Calculated properties

Pt7Sb (space group No. 225) by isotropic Eliashberg theory in PBEsol -> isotropic Eliashberg Tc 0.8 K
Mo3Tc2Si3 (space group No. 72), spin-orbit: if heavy by isotropic Eliashberg theory in r2SCAN -> isotropic Eliashberg Tc 11.9 K